Simulation summary

When ErAlB2O6 [R-3] is calculated with r2SCANh (remark: another spin order may be lower), the magnetic moment is 3.0 μB/formula unit.
We ran HSE06 on LiNbO3-type magnesium metastannate and found that its magnetic moment is 0.00 μB/formula unit.
We ran r2SCAN+U on KFeO2 [Pnnm] and found that its magnetic moment is 0.00 μB/formula unit.
When Mo2TeO8 [P-3m1] is calculated with r2SCAN+D4, the magnetic moment is 0.00 μB/formula unit.
When Cs5AuSe3 [Cccm] is calculated with r2SCAN+rVV10, the magnetic moment is 0.00 μB/formula unit.
When Cs2CoVCl6 [Pmma] is calculated with r2SCAN, the magnetic moment is 0.00 μB/formula unit.
We ran r2SCAN+rVV10 on HgPdF6 [R-3] and found that its magnetic moment is 0.00 μB/formula unit.
We ran r2SCAN on molybdenum trichloride [R-3c] (remark: not the ground state; doubtful: two programs disagree under PBEsol) and found that its magnetic moment is 3.0 μB/formula unit.
We ran r2SCAN-L on Fe4Pt2Ni [I4mm] (remark: another spin order may be lower) and found that its magnetic moment is 11.72 μB/formula unit.
We ran r2SCAN on GdPd2Al3 [P6/mmm] (remark: the magnetic order is undecided) and found that its magnetic moment is 0.00 μB/formula unit.
We ran optB88-vdW on TiWCrC3 [P3m1] (remark: another spin order may be lower) and found that its magnetic moment is 1.91 μB/formula unit.
When Sr2BeCrN4 [I-4] is calculated with r2SCAN, the magnetic moment is 0.00 μB/formula unit.
We ran HSE06 on SrLa2H8 [I4/mmm] and found that its magnetic moment is 0.00 μB/formula unit.
When Ni2Pt3O8 [C2/m] is calculated with r2SCAN+U, the magnetic moment is 0.00 μB/formula unit.
We ran r2SCAN0 on Rh2Si [Pnma] and found that its magnetic moment is 0.53 μB/formula unit.
We ran r2SCAN on CaZrTi2O7 [P-1] and found that its magnetic moment is 0.00 μB/formula unit.
We ran r2SCAN+D4 on vanadium(V) oxyfluoride [Cmcm] and found that its magnetic moment is 0.00 μB/formula unit.
We ran r2SCAN on MnFeNi2 [Pmmm] (remark: another spin order may be lower) and found that its magnetic moment is 8.25 μB/formula unit.
When MgAl3GeN5 [P-421m] is calculated with r2SCAN, the magnetic moment is 0.00 μB/formula unit.
When KNaFeF4 [Amm2] is calculated with r2SCAN, the magnetic moment is 0.00 μB/formula unit.
We ran r2SCAN on LaCu3Ru4O12 [Im-3] and found that its magnetic moment is 4.0 μB/formula unit.
When CaY2Se4 [I-42d] is calculated with PBE, the magnetic moment is 0.00 μB/formula unit.
When ZrNi4Pt [F-43m] is calculated with r2SCAN, the magnetic moment is 1.34 μB/formula unit.
We ran PBEsol on MnFeCo4Ni8 [Cm] (remark: another spin order may be lower) and found that its magnetic moment is 15.51 μB/formula unit.
When Ca4P2Se [I-42d] is calculated with r2SCAN, the magnetic moment is 0.00 μB/formula unit.
We ran r2SCAN+rVV10 on PbTiO4 [Pbca] and found that its magnetic moment is 0.00 μB/formula unit.
When YCo3Ir2 [P6/mmm] is calculated with PBEsol (remark: another spin order may be lower), the magnetic moment is 4.98 μB/formula unit.
We ran HSE06+D3(BJ) on AgP2VS6 [P2/c] (remark: not the ground state) and found that its magnetic moment is 2.0 μB/formula unit.
When Cs2MoF7 [C2/c] is calculated with r2SCAN+U, the magnetic moment is 1.0 μB/formula unit.
We ran mBEEF on Cu2CrSe4 [C2] and found that its magnetic moment is 0.13 μB/formula unit.
When BaCoO2 [P4/nmm] is calculated with r2SCAN (remark: not the ground state), the magnetic moment is 3.0 μB/formula unit.
We ran HSE06 on LiCuS [C2/c] and found that its magnetic moment is 0.00 μB/formula unit.